composition, source, Sommerfeld coefficient [×10⁻⁴ k_B/K per atom]
"Mo49.2Ru32.8B18 (amorphous, metallic glass)", experimental, 3.1
"Al63.5Cu24.5Fe12 (icosahedral quasicrystal, Mackay-type)", experimental, 0.37
Al52.4Cu12.6Mg35 (icosahedral quasicrystal), experimental, 1.3
"Mo48Ru32B20 (amorphous, metallic glass)", experimental, 2
"La80Ga20 (amorphous, metallic glass)", experimental, 7.3
Mo61Ru39 (σ), experimental, 4.9
"Mo46.8Ru31.2B22 (amorphous, metallic glass)", experimental, 2.5
Al64.5Cu20Ru15Si0.5 (icosahedral quasicrystal), experimental, 0.32
Al56.1Li33.7Cu10.2 (icosahedral quasicrystal (Bergman-type)), experimental, 0.42
Zn59Mg29Y12 (icosahedral quasicrystal), experimental, 0.7
Al70.5Pd21Re6.5Mn2 (icosahedral quasicrystal), experimental, 0.46
"Al65Cu20Ru15 (icosahedral quasicrystal, Mackay-type)", experimental, 0.06